[TM] hexagonal Ni₂GaSb (P6̄m2): unit cell volume (4 atoms) = 60.90 Å³, volume per atom = 15.23 Å³
[PET-OMAD-S (machine-learned potential)] S (Pm-3m): unit cell volume = 16.24 Å³, number of atoms in the cell = 1
[r2SCAN+D3(BJ)-ATM] monoclinic BaAgAuF₆ (C2): unit cell volume (18 atoms) = 306.7 Å³, volume per atom = 17.04 Å³
[GGA-PBEsol] monoclinic Zr₅WN₆ (C2/m): unit cell volume = 274.9 Å³, number of atoms in the cell = 24